Simulation summary

DFT-r2SCAN gives Am(HF)(BF4)2F (P2_1/m) an Am 6d orbital occupancy per atom of 0.9, an Am 6d-band center vs. VBM (occupied states) of -5.90 eV, an Am 5f orbital occupancy per atom of 6.1, an Am 5f-band center vs. VBM (occupied states) of -0.49 eV, a B 2p orbital occupancy per atom of 0.8 and a B 2p-band center vs. VBM (occupied states) of -7.65 eV.
r²SCAN with HSE06 band edges gives Y3Ge5 on top of GaN(0001) (remark: this method failed its lab check) an electron Schottky barrier of 1.91 eV and a hole Schottky barrier of 1.24 eV.
SevenNet-l3i5 (machine-learned potential) gives intermetallic MnIrCo4 (F-43m) an isotropic shear modulus μ (Hill approximation) of 115.3 GPa, a VRH-averaged elastic modulus E of 305.2 GPa, an elastic tensor component C11 of 434.1 GPa, an elastic tensor component C12 of 213.8 GPa, an elastic tensor component C44 of 119.0 GPa and a VRH Poisson's ratio of 0.323.
r²SCAN+rVV10 predicts that Ag(001) in contact with Li3PO4(110) (remark: this method failed a lab check: a work of adhesion's change between two substrates) has an interface separation energy of 0.400 J/m², a metal–substrate work of adhesion W_a (not exceeding 2σ_metal) of 0.402 J/m² and a Young–Dupré contact angle of 134 deg.
DFT-r2SCAN predicts that RhRuTe4 (P21/c) has a L* value of 76, a redness (a*) of -1, a b* (CIELAB color) of 1 and a metric chroma C*_ab of 1.
r²SCAN+rVV10 predicts that C9H12N2O3 (P-1) has a hole eff. mass (12° from [10−1]) of 2.5 m_e and a hole eff. mass (7° from [101]) of 15 m_e.
DFT-r2SCAN predicts that ordered Mg0.2Zn0.8S0.2Te0.8 (I-4m2) (+1.5% uniaxial strain parallel to [110]) has a harmonic average of the effective mass of holes over crystal directions of 0.315 m_e, a strain energy of 0.788 meV atom⁻¹ and a σ (uniaxial, tension positive) of 0.638 GPa.
DFT-r2SCAN predicts that MnCu7Zn4 (P-1) has a volume per atom of 12 Å^3/atom.